First-principles data

Hf3TiN5 (C2/m) by DFT-r2SCAN => density 10.64 g/cm³, energy above competing phases 27 meV/atom, cohesive energy 7.16 eV/atom, states at Fermi level 0.22 per eV per atom
GaCuFe$_2$ (I4/mmm) by DFT-r2SCAN => interband ε2 (3 eV) 11, interband ε2 (5 eV) 9.8
NbCu$_3$Te$_3$S (R3m) by DFT-r2SCAN => shear modulus 25 GPa, Young's modulus 61 GPa
VSnO$_4$ (Cmmm) by DFT-HSE06 (remark: the magnetic order is undecided) => largest atomic moment 0.81 μB, magnetisation 0.18 T, lead of parallel spins over the best other order 0.0 meV per magnetic atom
VCaBaF$_6$ (P-31c) by r2SCAN+U => bulk over shear modulus 3.21, longitudinal sound speed 4.73 km/s, transverse sound speed 2.22 km/s, mean sound speed 2.50 km/s, Debye temperature 287 K, minimum lattice thermal conductivity 0.76 W/(m K)
melt-quenched amorphous As$_{28}$Ge$_8$Se$_{59}$S$_5$ by r2SCAN+rVV10 (remark: a learned potential made the glass) => harmonic heat capacity (100 K) 0.226 J/(g K), harmonic heat capacity (150 K) 0.271 J/(g K), harmonic heat capacity (200 K) 0.294 J/(g K), harmonic heat capacity (250 K) 0.307 J/(g K), harmonic heat capacity (300 K) 0.314 J/(g K), harmonic heat capacity (400 K) 0.322 J/(g K)
YLuCr2O8 (I-4m2), spins ferromagnetic by DFT-r2SCAN => lattice constant a 7.079 Å, lattice constant c 6.225 Å, density 5.278 g/cm³, mean distance to the nearest neighbour 1.801 Å
GaN (P63mc), Fe migration by the interstitial mechanism, wurtzite, charge +1, unpaired electrons: 3 by DFT-r2SCAN => migration barrier (within the (0 0 1) plane) 0.83 eV, upper bound on the migration barrier (in all three dimensions) 1.44 eV
Zn$_2$Pd$_3$Sc$_3$ (P6$_3$/mcm) by DFT-r2SCAN => formation energy -0.7 eV per atom
Y2Ag2TeSe3 (Cm) by r2SCAN + SOC => undoped Seebeck coefficient (best conducting, 600 K) -241 μV/K, undoped Seebeck coefficient (best conducting, 900 K) -232 μV/K, undoped Seebeck coefficient (second, 600 K) -54 μV/K, undoped Seebeck coefficient (second, 900 K) -31 μV/K, undoped Seebeck coefficient (third, 600 K) 481 μV/K, undoped Seebeck coefficient (third, 900 K) 365 μV/K
SrLi$_2$SiO$_4$ (I-42m) by an estimate of Ce³⁺'s light (r2SCAN+U ΔSCF and a learned potential's force constants, scaled to measurement) => estimated energy of Ce³⁺'s 5d-4f emission 3.33 eV
MgSO$_3$ (Pnma) by DFT-r2SCAN => formation energy -2.0 eV per atom; vs experiment: MgSO3 (phase not stated): formation enthalpy -241 kcal/mol (298 K)
NbInF$_6$ (Fm-3m) by DFT-r2SCAN => electrons per atom (filled shells, In 5s) 1.9, band centre from the valence band top (filled shells, In 5s) -0.50 eV, electrons per atom (filled shells, In 5p) 0.3, band centre from the valence band top (filled shells, In 5p) -4.78 eV, electrons per atom (filled shells, Nb 4d) 2.2, band centre from the valence band top (filled shells, Nb 4d) -5.62 eV
Rh$_4$CrTi$_5$(110) (P4/mmm), 6.3 Å film by DFT-r2SCAN => spin polarisation near the Fermi level 7.88 %, largest spin moment on one atom 3.498 μB
Ag6PtF12 (R-3) by DFT-r2SCAN => sizes of spin moments (with spin-orbit coupling, Ag) 0.21 μB, net spin moment (with spin-orbit coupling) 1.95 μB per formula unit
Ga$_5$HfSc$_4$ (P4/mmm) by DFT-r2SCAN => mean field temperature 211 K, Curie Weiss temperature 177 K, magnon bandwidth 815 meV